{"formula": "La₁₅Y₄Sc", "sg": "P4/mmm", "xc": "r2SCAN", "energy above the hull (EAH) [meV atom⁻¹]": 8, "cohesive energy Ec [eV/atom]": 3.97, "D(EF) [per eV per atom]": 0.86, "γ_bare [mJ/(mol K²)]": 40.4, "volumetric mass density [g/cm³]": 5.61}
{"formula": "Pd₂AgAu₈", "sg": "C2/m", "xc": "r2SCAN", "energy above the hull (EAH) [meV atom⁻¹]": 4, "cohesive energy Ec [eV/atom]": 3.58, "D(EF) [per eV per atom]": 0.29, "γ_bare [mJ/(mol K²)]": 7.6, "volumetric mass density [g/cm³]": 16.86, "heat of formation with spin-orbit effects included [eV/atom]": -0.085}
{"formula": "Ti₄Pt₂Ga₅", "sg": "P2/m", "xc": "r2SCAN", "energy above the hull (EAH) [meV atom⁻¹]": 68, "cohesive energy Ec [eV/atom]": 4.68, "D(EF) [per eV per atom]": 0.33, "γ_bare [mJ/(mol K²)]": 8.7, "volumetric mass density [g/cm³]": 8.89, "heat of formation with spin-orbit effects included [eV/atom]": -0.656}
{"formula": "ZrGe", "sg": "Pnma", "xc": "r2SCAN", "energy above the hull (EAH) [meV atom⁻¹]": 0.0, "cohesive energy Ec [eV/atom]": 5.66, "D(EF) [per eV per atom]": 0.17, "γ_bare [mJ/(mol K²)]": 0.82, "volumetric mass density [g/cm³]": 7.23}
{"formula": "Pt₂Cu₃", "sg": "R3̄m", "xc": "r2SCAN", "energy above the hull (EAH) [meV atom⁻¹]": 33, "cohesive energy Ec [eV/atom]": 4.75, "D(EF) [per eV per atom]": 0.36, "γ_bare [mJ/(mol K²)]": 4.30, "volumetric mass density [g/cm³]": 14.55, "heat of formation with spin-orbit effects included [eV/atom]": -0.133}
{"formula": "LaPt₄In₄", "sg": "P6₃/mmc", "xc": "r2SCAN", "energy above the hull (EAH) [meV atom⁻¹]": 25, "cohesive energy Ec [eV/atom]": 4.81, "D(EF) [per eV per atom]": 0.36, "γ_bare [mJ/(mol K²)]": 7.74, "volumetric mass density [g/cm³]": 12.11, "heat of formation with spin-orbit effects included [eV/atom]": -0.746}
{"formula": "Cu₁₄AlSi", "sg": "Amm2", "xc": "r2SCAN", "energy above the hull (EAH) [meV atom⁻¹]": 37, "cohesive energy Ec [eV/atom]": 3.96, "D(EF) [per eV per atom]": 0.32, "γ_bare [mJ/(mol K²)]": 11.8, "volumetric mass density [g/cm³]": 8.40}
{"formula": "La₂NiIr₃Ga₄", "sg": "P4̄m2", "xc": "r2SCAN", "energy above the hull (EAH) [meV atom⁻¹]": 18, "cohesive energy Ec [eV/atom]": 5.27, "D(EF) [per eV per atom]": 0.54, "γ_bare [mJ/(mol K²)]": 12.8, "volumetric mass density [g/cm³]": 10.64, "heat of formation with spin-orbit effects included [eV/atom]": -0.738}
{"formula": "Sr₂Cu₃Al₆", "sg": "P6̄2m", "xc": "r2SCAN", "energy above the hull (EAH) [meV atom⁻¹]": 94, "cohesive energy Ec [eV/atom]": 3.59, "D(EF) [per eV per atom]": 0.34, "γ_bare [mJ/(mol K²)]": 8.8, "volumetric mass density [g/cm³]": 4.01}
{"formula": "La₃Y₂", "sg": "R3̄m", "xc": "r2SCAN", "energy above the hull (EAH) [meV atom⁻¹]": 13, "cohesive energy Ec [eV/atom]": 3.99, "D(EF) [per eV per atom]": 1.06, "γ_bare [mJ/(mol K²)]": 12.50, "volumetric mass density [g/cm³]": 5.44}
{"formula": "K2PaTeO6", "sg": "P4mm", "xc": "r2SCAN", "energy above the hull (EAH) [meV atom⁻¹]": 64, "cohesive energy Ec [eV/atom]": 5.08, "D(EF) [per eV per atom]": 0.14, "γ_bare [mJ/(mol K²)]": 3.3, "volumetric mass density [g/cm³]": 5.80, "heat of formation with spin-orbit effects included [eV/atom]": -2.348}
{"formula": "La₂Pt₆Ge", "sg": "C2/m", "xc": "r2SCAN", "energy above the hull (EAH) [meV atom⁻¹]": 33, "cohesive energy Ec [eV/atom]": 6.09, "D(EF) [per eV per atom]": 0.39, "γ_bare [mJ/(mol K²)]": 8.19, "volumetric mass density [g/cm³]": 14.66, "heat of formation with spin-orbit effects included [eV/atom]": -0.955}
{"formula": "Zr₄PdGa", "sg": "I422", "xc": "r2SCAN", "energy above the hull (EAH) [meV atom⁻¹]": 23, "cohesive energy Ec [eV/atom]": 5.44, "D(EF) [per eV per atom]": 1.01, "γ_bare [mJ/(mol K²)]": 14.28, "volumetric mass density [g/cm³]": 7.41}
{"formula": "Y₂Pd₉Te", "sg": "P4/mmm", "xc": "r2SCAN", "energy above the hull (EAH) [meV atom⁻¹]": 36, "cohesive energy Ec [eV/atom]": 4.60, "D(EF) [per eV per atom]": 0.44, "γ_bare [mJ/(mol K²)]": 12.4, "volumetric mass density [g/cm³]": 10.29, "heat of formation with spin-orbit effects included [eV/atom]": -0.639}
{"formula": "Sr₂CoCuN", "sg": "P4/mmm", "xc": "r2SCAN", "energy above the hull (EAH) [meV atom⁻¹]": 105, "cohesive energy Ec [eV/atom]": 3.71, "D(EF) [per eV per atom]": 0.45, "γ_bare [mJ/(mol K²)]": 5.30, "volumetric mass density [g/cm³]": 5.07}
{"formula": "AgPd₃Se₆", "sg": "R3", "xc": "r2SCAN", "energy above the hull (EAH) [meV atom⁻¹]": 96, "cohesive energy Ec [eV/atom]": 3.24, "D(EF) [per eV per atom]": 0.46, "γ_bare [mJ/(mol K²)]": 10.8, "volumetric mass density [g/cm³]": 7.11}